{"compound": "Cu2MoTe4", "space_group": "I-43m", "system": "neutral Cu vacancy", "method": "r2SCAN", "change of the net moment by a vacancy [μB]": 0.00}
{"compound": "calcium rhodium antimonide (Ca2Rh12Sb7)", "space_group": "P-6", "system": "neutral vacancy on the antimony sublattice (V(Sb))", "method": "r2SCAN", "change of the net moment by a vacancy [μB]": 0.00}
{"compound": "scandium gallium oxide (Sc4Ga2O)", "space_group": "I4/mmm", "system": "neutral vacancy on the gallium sublattice (V(Ga))", "method": "r2SCAN", "change of the net moment by a vacancy [μB]": 0.00}